| Compound | Symmetry | Method | Mean distance d_avg of the 4 nearest atoms from the Se site [Å] |
|---|---|---|---|
| monoclinic MgCdZn4Se6 | No. 8 | DFT-HSE06 | 2.521 |